First-principles data

1. FeReN2 (space group P63/mmc): r2SCAN magnetic moment 3.09 μB/formula unit
2. HfTaPt6 (space group P63/mmc): PBEsol magnetic moment 0.00 μB/formula unit